substitutional Sn on the Al, Ga or In site at the In0.5Al0.5As/In0.5Ga0.5As(001) heterointerface, areal density 1.44 × 10¹⁴ cm⁻² by HSE06 -> site energy when replacing gallium in the interior of In0.5Ga0.5As, with the main interface site taken as zero -0.04 eV, energy on the Ga site in the fourth atomic layer of In0.5Ga0.5As relative to the main interface site 0.00 eV, E(Ga site, 2nd In0.5Ga0.5As atomic layer) − E(main interface site) 0.02 eV, site energy when replacing indium in the interior of In0.5Al0.5As, with the main interface site taken as zero 0.07 eV